compound; symmetry; system; theory; E_vac − E_F [eV]
BaNiGe; Cmce; (001) surface, 7.7 Å film; r²SCAN+rVV10; 4.1
Nd2Co3Al9; Cmcm; (110) surface, no spin; r2SCAN meta-GGA; 4.2
MoNb2Ti3; P21/m; (010) slab; r2SCAN meta-GGA; 4.5
Heusler AlPd2Ti; -; (110) slab, t_film = 19.7 Å; r2SCAN meta-GGA; 4.3